First-principles data

Task: estimate the GGA-PBEsol result for RhPtMo2 [P4/mmm, no. 123].
Answer: unit-cell volume (4 atoms) 58.25 Å³ and volume per atom 14.56 Å³

Q: What does GGA-PBE give for CuBaF3 [Pm-3m]?
A: The unit-cell volume is 78.42 Å³ and the number of formula units Z is 1.

Task: estimate the GGA-PBEsol result for AgGe2P3 [Cc, no. 9].
Answer: unit-cell volume (24 atoms) 497.9 Å³ and volume per atom 20.74 Å³

Q: What does PET-OMat-S (machine-learned potential) give for Co3Ti3SiGe2 [P-6, no. 174]?
A: The unit-cell volume (Z = 1) is 121.7 Å³ and the volume per atom is 13.52 Å³.

Task: estimate the PET-OMat-S (machine-learned potential) result for Ni2CoFe2 [I4mm, no. 107].
Answer: unit-cell volume 111.6 Å³ and number of formula units Z 2

Task: estimate the HISS result for PdFe4Ta [F-43m, no. 216].
Answer: unit-cell volume (24 atoms) 329.3 Å³ and volume per atom 13.72 Å³

Task: estimate the r2SCAN+rVV10 result for Os3Ru5Mg8B32 [Pmm2, no. 25].
Answer: unit-cell volume 449.8 Å³ and number of formula units Z 1

Task: estimate the LDA result for In2AuSc3 [P4/mmm, no. 123].
Answer: unit-cell volume (Z = 1) 120.4 Å³ and volume per atom 20.07 Å³